Simulation summary

We ran r2SCAN+rVV10 on Li6Sr2Al (C2/m) and found that its elongation of the equilibrium morphology is 1.01, its flatness of the equilibrium crystal shape is 1.056, its percentage area of the main crystallographic form in the equilibrium habit is 18 %, its weighted surface energy of the Wulff shape is 0.56 J m⁻², its energy of formation for a particle 5 nanometres in size is 0.074 eV/atom and its Wulff crystal sphericity is 0.96.
When trigonal Sr₃MnTi₂O₉ (strontium manganese titanium oxide) (P-3m1, No. 164) is calculated with r2SCAN, the elongation of the equilibrium morphology is 1, the flatness of the equilibrium crystal shape is 1.01, the percentage area of the main crystallographic form in the equilibrium habit is 29 %, the weighted surface energy of the Wulff shape is 1.28 J m⁻², the energy of formation for a particle 5 nanometres in size is -3.070 eV/atom and the Wulff crystal sphericity is 0.96.
We ran r2SCAN on orthorhombic ThCr₂B₆ (thorium chromium boride) (Immm, No. 71) and found that its elongation of the equilibrium morphology is 1.15, its flatness of the equilibrium crystal shape is 1.138, its percentage area of the main crystallographic form in the equilibrium habit is 45 %, its weighted surface energy of the Wulff shape is 2.52 J m⁻², its energy of formation for a particle 5 nanometres in size is -0.364 eV/atom and its Wulff crystal sphericity is 0.93.
When beta-Al₂TiO₅ is calculated with r2SCAN, the elongation of the equilibrium morphology is 1.13, the flatness of the equilibrium crystal shape is 1.14, the percentage area of the main crystallographic form in the equilibrium habit is 65 %, the weighted surface energy of the Wulff shape is 1.07 J m⁻², the energy of formation for a particle 5 nanometres in size is -3.195 eV/atom and the Wulff crystal sphericity is 0.84.
When cubic In₄Sb₃As (P-43m, No. 215) is calculated with r2SCAN+rVV10, the elongation of the equilibrium morphology is 1, the flatness of the equilibrium crystal shape is 1, the weighted surface energy of the Wulff shape is 0.58 J m⁻², the energy of formation for a particle 5 nanometres in size is -0.072 eV/atom and the Wulff crystal sphericity is 0.93.
When monoclinic Ti₅N₂ (titanium nitride) (C2/c, No. 15) is calculated with r2SCAN, the elongation of the equilibrium morphology is 1.08, the flatness of the equilibrium crystal shape is 1.028, the percentage area of the main crystallographic form in the equilibrium habit is 24 %, the weighted surface energy of the Wulff shape is 2.35 J m⁻², the energy of formation for a particle 5 nanometres in size is -0.976 eV/atom and the Wulff crystal sphericity is 0.95.